First-principles data

ZrGeO4 (space group I41/a) | r²SCAN, quasi-harmonic to first order, at constant pressure, with the electrons' part, if any | heat capacity at constant pressure at 300 K by r2SCAN 108.0 J/(mol K)